[DFT (r2SCAN)] Fr2Tl2Pb in C2/c, no. 15: orbital-resolved DOS at EF for Tl 6s (eV⁻¹ per Tl atom) = 0.031, orbital-resolved DOS at EF for Tl 6p (eV⁻¹ per Tl atom) = 0.34, orbital-resolved DOS at EF for Pb 6s (eV⁻¹ per Pb atom) = 0.010, orbital-resolved DOS at EF for Pb 6p (eV⁻¹ per Pb atom) = 0.38
[DFT (r2SCAN)] Mg7Au2 in P-3m1, no. 164: orbital-resolved DOS at EF for Au 5d (eV⁻¹ per Au atom) = 0.029
[DFT (r2SCAN)] V2FeGe in Ama2, no. 40: orbital-resolved DOS at EF for V 3d (eV⁻¹ per V atom) = 0.78, orbital-resolved DOS at EF for Fe 3d (eV⁻¹ per Fe atom) = 0.52, orbital-resolved DOS at EF for Ge 4s (eV⁻¹ per Ge atom) = 0.014, orbital-resolved DOS at EF for Ge 4p (eV⁻¹ per Ge atom) = 0.10
[r2SCAN+rVV10] Li2CaUTe4 in P2/m, no. 10: orbital-resolved DOS at EF for Ca 3d (eV⁻¹ per Ca atom) = 0.062, orbital-resolved DOS at EF for U 6d (eV⁻¹ per U atom) = 0.062, orbital-resolved DOS at EF for U 5f (eV⁻¹ per U atom) = 1.33, orbital-resolved DOS at EF for Te 5s (eV⁻¹ per Te atom) = 0.003, orbital-resolved DOS at EF for Te 5p (eV⁻¹ per Te atom) = 0.096
[DFT (r2SCAN)] ordered BaGa1.5Al0.5 in Cm, no. 8: orbital-resolved DOS at EF for Ba 5d (eV⁻¹ per Ba atom) = 0.11, orbital-resolved DOS at EF for Ga 4s (eV⁻¹ per Ga atom) = 0.029, orbital-resolved DOS at EF for Ga 4p (eV⁻¹ per Ga atom) = 0.099, orbital-resolved DOS at EF for Al 3p (eV⁻¹ per Al atom) = 0.11
[DFT (r2SCAN)] VRu2P in Cmcm, no. 63: orbital-resolved DOS at EF for V 3d (eV⁻¹ per V atom) = 0.79, orbital-resolved DOS at EF for Ru 4d (eV⁻¹ per Ru atom) = 0.65, orbital-resolved DOS at EF for P 3p (eV⁻¹ per P atom) = 0.11
[DFT (r2SCAN)] Ru2Rh4Pt3 in C2/m, no. 12: orbital-resolved DOS at EF for Ru 4d (eV⁻¹ per Ru atom) = 1.16, orbital-resolved DOS at EF for Rh 4d (eV⁻¹ per Rh atom) = 1.03, orbital-resolved DOS at EF for Pt 5d (eV⁻¹ per Pt atom) = 0.69
[DFT (r2SCAN)] NdRu4P12 skutterudite: orbital-resolved DOS at EF for Nd 5d (eV⁻¹ per Nd atom) = 0.073, orbital-resolved DOS at EF for Ru 4d (eV⁻¹ per Ru atom) = 0.21, orbital-resolved DOS at EF for P 3p (eV⁻¹ per P atom) = 0.24
[DFT (r2SCAN)] Cu5P in C2/m, no. 12: orbital-resolved DOS at EF for Cu 3d (eV⁻¹ per Cu atom) = 0.10, orbital-resolved DOS at EF for P 3p (eV⁻¹ per P atom) = 0.38
[DFT (r2SCAN)] ScWCr in Imma, no. 74: orbital-resolved DOS at EF for Sc 3d (eV⁻¹ per Sc atom) = 1.01, orbital-resolved DOS at EF for W 5d (eV⁻¹ per W atom) = 0.72, orbital-resolved DOS at EF for Cr 3d (eV⁻¹ per Cr atom) = 0.83
[DFT (r2SCAN)] CaNiAl3 in Pnma, no. 62: orbital-resolved DOS at EF for Ca 3d (eV⁻¹ per Ca atom) = 0.29, orbital-resolved DOS at EF for Ni 3d (eV⁻¹ per Ni atom) = 0.26, orbital-resolved DOS at EF for Al 3p (eV⁻¹ per Al atom) = 0.27
[DFT (r2SCAN)] W2Ru3Os3 in Pm, no. 6: orbital-resolved DOS at EF for W 5d (eV⁻¹ per W atom) = 0.49, orbital-resolved DOS at EF for Ru 4d (eV⁻¹ per Ru atom) = 0.95, orbital-resolved DOS at EF for Os 5d (eV⁻¹ per Os atom) = 0.84
[DFT (r2SCAN)] Y2MoC2 in P42/mnm, no. 136: orbital-resolved DOS at EF for Y 4d (eV⁻¹ per Y atom) = 0.42, orbital-resolved DOS at EF for Mo 4d (eV⁻¹ per Mo atom) = 0.69, orbital-resolved DOS at EF for C 2p (eV⁻¹ per C atom) = 0.097
[DFT (r2SCAN)] TiPd9Zn2 in P4/mmm, no. 123: orbital-resolved DOS at EF for Ti 3d (eV⁻¹ per Ti atom) = 0.70, orbital-resolved DOS at EF for Pd 4d (eV⁻¹ per Pd atom) = 0.86, orbital-resolved DOS at EF for Zn 3d (eV⁻¹ per Zn atom) = 0.014
[DFT (r2SCAN)] Sr2LaGe6 in P6/mmm, no. 191: orbital-resolved DOS at EF for Sr 4d (eV⁻¹ per Sr atom) = 0.26, orbital-resolved DOS at EF for La 5d (eV⁻¹ per La atom) = 0.46, orbital-resolved DOS at EF for La 4f (eV⁻¹ per La atom) = 0.13, orbital-resolved DOS at EF for Ge 4s (eV⁻¹ per Ge atom) = 0.11, orbital-resolved DOS at EF for Ge 4p (eV⁻¹ per Ge atom) = 0.29
[DFT (r2SCAN)] Hf2NbRu3 in P4/mmm, no. 123: orbital-resolved DOS at EF for Hf 5d (eV⁻¹ per Hf atom) = 0.17, orbital-resolved DOS at EF for Nb 4d (eV⁻¹ per Nb atom) = 0.98, orbital-resolved DOS at EF for Ru 4d (eV⁻¹ per Ru atom) = 0.63